DFT results

ScSF in P4/nmm was studied in PET-MAD-S 1.6 (machine-learned potential), where its cell volume (Z = 2) equals 82.72 Å³.
U<sub>3</sub>TaSb<sub>5</sub> in P6<sub>3</sub>/mcm was studied in r2SCAN+rVV10, where its unit-cell volume equals 453.8 Å³, its number of atoms in the cell equals 18 and its volume per atom equals 25.21 Å³.